Computed values

At the r²SCAN+rVV10 level, Ba2Zn2Bi2O (barium zinc bismuth oxide) (P63/mmc, #194) shows an electric field gradient Vzz at Zn of -2.99 ×10²¹ V/m², a (Vxx − Vyy)/Vzz at the Zn site of 0.00, a magnitude of CQ(Zn) of 8.83 MHz, a highest Zn NQR frequency of 2.65 MHz, an electric field gradient Vzz at Bi of -43.3 ×10²¹ V/m² and a (Vxx − Vyy)/Vzz at the Bi site of 0.00.

According to DFT-r2SCAN, Ti2NiP (titanium nickel phosphide) (P21/m, #11) has an electric field gradient Vzz at Ni of -2.77 ×10²¹ V/m², a (Vxx − Vyy)/Vzz at the Ni site of 0.11, a magnitude of CQ(Ni) of 10.8 MHz, a highest Ni NQR frequency of 5.43 MHz, an electric field gradient Vzz at P of 0.70 ×10²¹ V/m² and a (Vxx − Vyy)/Vzz at the P site of 0.35.